Computed values

With PET-OMat-S (machine-learned potential), we obtain for rutile vanadium dioxide (remark: doubtful: it relaxed to a cell whose proportions differ from the given one's by over 8%) a unit cell volume (Z = 2) of 61.81 Å³ and a volume per atom of 10.30 Å³.
With DFT (r2SCAN), we obtain for the lanthanum gold thorium nitride LaAu₂ThN₂ (No. 99) a unit-cell volume of 129.7 Å³ and a number of atoms in the cell of 6.
Calculations on the Hf-Zr-In compound Hf₂ZrIn₄ (No. 127) with DFT (PBEsol) yield a volume of the conventional unit cell of 318.0 Å³ and a number of atoms in the cell of 14.
With DFT (LDA), we obtain for R8 silicon a unit cell volume (hexagonal axes) of 422.1 Å³ and a number of atoms in the cell of 24.
Calculations on ilmenite-type nickel(II) titanate with rigid-ion Morse (force field) (remark: not the ground state) yield a unit-cell volume (hexagonal axes, 30 atoms) of 311.8 Å³.
With r2SCAN+rVV10, we obtain for HgGeMoBr₆ (No. 12) a cell volume V (108 atoms) of 3129 Å³ and a volume per atom of 28.97 Å³.
With DFT (PBEsol), we obtain for PdPt4 (Immm) a unit cell volume of 149.1 Å³, a number of atoms in the cell of 10 and a volume per atom of 14.91 Å³.
Calculations on the Ag-Tl compound Ag₂Tl (No. 63) with hybrid DFT (HSE06) yield a cell volume V of 248.8 Å³ and a number of atoms in the cell of 12.
Calculations on the Ba-Au-Bi compound Ba₂AuBi (No. 225) with r2SCAN+rVV10 yield a cell volume V (16 atoms) of 567.4 Å³ and a volume per atom of 35.46 Å³.
With DFT (r2SCAN), we obtain for Ca2Cu3Ga4Si (P-4m2) a volume of the unit cell (Z = 1) of 174.5 Å³ and a volume per atom of 17.45 Å³.
With DFT (r2SCAN), we obtain for the zirconium ruthenium silicide Zr₅Ru₄Si (No. 123) a cell volume V (10 atoms) of 174.2 Å³.
Calculations on the thallium gallium fluoride Tl₃GaF₆ (No. 225) with r2SCAN+rVV10 yield a cell volume of 708.4 Å³ and a number of atoms in the cell of 40.
Calculations on the Fe-Co-Mn-Ni compound Fe₂CoMn₂Ni (No. 99) with DFT (r2SCAN) yield a cell volume V of 74.92 Å³ and a number of formula units Z of 1.
With DFT (r2SCAN), we obtain for gallium(III) bromide (GaBr₃) (No. 14) a unit-cell volume (Z = 4) of 558.1 Å³ and a volume per atom of 34.88 Å³.
Calculations on the cadmium beryllium telluride Cd₃BeTe₄ (No. 121) with hybrid DFT (HSE06) yield a unit cell volume (Z = 2) of 504.8 Å³.
With DFT (r2SCAN), we obtain for ThSi2-type barium digermanide (No. 141) a unit-cell volume of 338.8 Å³ and a number of formula units Z of 4.
Calculations on rubidium metaphosphate (RbPO₃) (No. 63) with DFT (r2SCAN) yield a unit cell volume of 374.8 Å³ and a number of atoms in the cell of 20.
Calculations on the magnesium palladium silicide Mg₂Pd₃Si (No. 166) with DFT (r2SCAN) yield a cell volume V (hexagonal axes, 18 atoms) of 287.3 Å³.
With PET-MAD-S 1.6 (machine-learned potential), we obtain for Cd2SnGeO6 (R3) a cell volume (hexagonal axes) of 364.0 Å³, a number of formula units Z of 3 and a volume per atom of 12.13 Å³.
With DFT (r2SCAN), we obtain for the zirconium iron phosphide ZrFeP (No. 189) a volume of the conventional unit cell of 130.4 Å³ and a number of atoms in the cell of 9.
With hybrid DFT (HSE06), we obtain for simple cubic arsenic a unit-cell volume (1 atom) of 19.50 Å³.
With r2SCAN+rVV10, we obtain for HfTi₂Nb₆WSe₁₆ (No. 187) a cell volume of 541.1 Å³ and a number of formula units Z of 1.
Calculations on the samarium chromium nitride Sm₂CrN₃ (No. 71) with DFT (PBE) yield a conventional cell volume (Z = 2) of 165.8 Å³.
Calculations on ε-gallium(II) selenide with PET-MAD-S 1.6+D3(BJ) (machine-learned potential) yield a volume of the unit cell of 195.0 Å³ and a number of atoms in the cell of 8.
Calculations on Ga₃AlP₃Sb (No. 160) with DFT (PBEsol) yield a conventional cell volume (hexagonal axes) of 531.3 Å³ and a number of atoms in the cell of 24.
With HSE06+D3, we obtain for CsGe₂Br₅ (No. 8) a volume of the conventional unit cell of 525.1 Å³ and a number of formula units Z of 2.
Calculations on CGe₂Si₅ (No. 160) with SevenNet-0 (machine-learned potential) yield a unit cell volume (hexagonal axes, 24 atoms) of 431.7 Å³.
With DFT (LDA), we obtain for TiAsTe (No. 12) a unit cell volume (Z = 4) of 231.9 Å³.
With DFT (LDA), we obtain for GeBi₂SeTe₃ (No. 44) a conventional cell volume of 429.3 Å³, a number of atoms in the cell of 14 and a volume per atom of 30.67 Å³.
With DFT (PBEsol), we obtain for In₂AsBi (No. 115) a unit cell volume of 102.9 Å³, a number of formula units Z of 1 and a volume per atom of 25.73 Å³.
Calculations on the palladium indium phosphide Pd₅InP (No. 123) with PET-OMat-S (machine-learned potential) yield a conventional cell volume (Z = 1) of 111.4 Å³ and a volume per atom of 15.91 Å³.
With r2SCAN+U, we obtain for the zinc nickel iron oxide ZnNiFe₄O₈ (No. 216) a conventional cell volume (56 atoms) of 603.7 Å³ and a volume per atom of 10.78 Å³.